[r2SCAN+rVV10] CsRuO₃ (space group No. 187): unit cell volume (Z = 2) = 173.7 Å³
[PET-OMat-S+D3(BJ) (machine-learned potential)] Cs₄CdNi₃F₁₂ (space group No. 166): cell volume (hexagonal axes) = 1021 Å³, number of formula units Z = 3
[PBEsol] ordered PbGeP₀.₅As₁.₅ (space group No. 5): conventional cell volume = 395.1 Å³, number of atoms in the cell = 16
[MACE-MPA-0+D3(BJ) (machine-learned potential)] BaH2 (space group P63/mmc): cell volume (6 atoms) = 99.46 Å³
[r2SCAN] CsKMoOF₅ (space group No. 44): unit cell volume (18 atoms) = 348.2 Å³
[r2SCAN+rVV10] Cs₃ScBr₆ (space group No. 167): unit cell volume (hexagonal axes, Z = 6) = 2477 Å³
[PET-MAD-S 1.6+D3(BJ) (machine-learned potential)] ordered Mg₀.₄Cd₀.₄Hg₀.₂Se₀.₂Te₀.₈ (space group No. 8): volume of the unit cell = 653.2 Å³, number of atoms in the cell = 20, volume per atom = 32.66 Å³
[r2SCAN] CaPdAgZn (space group No. 160): unit cell volume (hexagonal axes, Z = 3) = 248.9 Å³
[SevenNet-0 (machine-learned potential)] AgInSe₂ (space group No. 84): unit cell volume (8 atoms) = 318.3 Å³
[PBEsol] TiB (space group No. 62): unit cell volume (Z = 4) = 83.17 Å³
[PBE] bcc Nb: cell volume V (2 atoms) = 36.24 Å³, volume per atom = 18.12 Å³
[BEEF-vdW] TaNb₂CrN₄ (space group No. 160): unit cell volume (hexagonal axes, 24 atoms) = 249.7 Å³, volume per atom = 10.40 Å³
[PBE] Co₂HfV₂ (space group No. 139): unit cell volume = 146.4 Å³, number of atoms in the cell = 10
[r2SCAN] In2AlN2Sb (space group P3m1): unit cell volume (Z = 2) = 229.5 Å³
[PET-MAD-S 1.6 (machine-learned potential)] Mg₄AgIn₅ (space group No. 123): volume of the unit cell (10 atoms) = 219.3 Å³, volume per atom = 21.93 Å³
[r2SCAN+D3] Nowotny–Juza LiCdP: cell volume = 220.9 Å³, number of formula units Z = 4, volume per atom = 18.41 Å³
[PBEsol] Y₂Lu₂O₃S₃ (space group No. 6): cell volume V = 178.4 Å³, number of atoms in the cell = 10
[r2SCAN+U] SrMnWO6 (space group P-1): cell volume (Z = 8) = 999.4 Å³
[PET-OMat-S+D3(BJ) (machine-learned potential)] YCuSSe (space group No. 156): unit cell volume (4 atoms) = 84.61 Å³
[SevenNet-0 (machine-learned potential)] HfZr₂NbO₈ (space group No. 38): unit cell volume (24 atoms) = 274.6 Å³
[r2SCAN] MnPd4Ni4 (space group I4/mmm): unit-cell volume = 233.6 Å³, number of atoms in the cell = 18, volume per atom = 12.98 Å³
[r2SCAN+rVV10] KSbO3 (space group Pm-3m): unit-cell volume = 61.95 Å³, number of formula units Z = 1
[LDA] Ge₉Si (space group No. 119): unit cell volume = 438.8 Å³, number of formula units Z = 2
[r2SCAN+D4] ordered Mg₀.₅Zn₀.₅La₂ (space group No. 123): unit cell volume = 185.6 Å³, number of atoms in the cell = 6